SrCuAu$_{4}$In$_{2}$ (No. 166) was studied in DFT-r2SCAN, where its Sr 4d projected DOS at the Fermi level (states/eV per Sr atom) equals 0.40, its Cu 3d projected DOS at the Fermi level (states/eV per Cu atom) equals 0.092, its Au 5d projected DOS at the Fermi level (states/eV per Au atom) equals 0.079, its In 5s projected DOS at the Fermi level (states/eV per In atom) equals 0.11 and its In 5p projected DOS at the Fermi level (states/eV per In atom) equals 0.50.

Ac$_{2}$ZnFeO$_{6}$ (No. 12) was studied in r2SCAN+U, where its Zn 3d projected DOS at the Fermi level (states/eV per Zn atom) equals 0.058, its Fe 3d projected DOS at the Fermi level (states/eV per Fe atom) equals 0.21, its Ac 6d projected DOS at the Fermi level (states/eV per Ac atom) equals 0.004, its Ac 5f projected DOS at the Fermi level (states/eV per Ac atom) equals 0.004 and its O 2p projected DOS at the Fermi level (states/eV per O atom) equals 0.14.

YNiB$_{4}$ (No. 55) was studied in DFT-r2SCAN, where its Y 4d projected DOS at the Fermi level (states/eV per Y atom) equals 0.33, its Ni 3d projected DOS at the Fermi level (states/eV per Ni atom) equals 0.67 and its B 2p projected DOS at the Fermi level (states/eV per B atom) equals 0.15.

Sc$_{2}$Pd$_{2}$Ga$_{3}$Ge (No. 8) was studied in DFT-r2SCAN, where its Sc 3d projected DOS at the Fermi level (states/eV per Sc atom) equals 0.53, its Pd 4d projected DOS at the Fermi level (states/eV per Pd atom) equals 0.11, its Ga 4s projected DOS at the Fermi level (states/eV per Ga atom) equals 0.016, its Ga 4p projected DOS at the Fermi level (states/eV per Ga atom) equals 0.16, its Ge 4s projected DOS at the Fermi level (states/eV per Ge atom) equals 0.016 and its Ge 4p projected DOS at the Fermi level (states/eV per Ge atom) equals 0.13.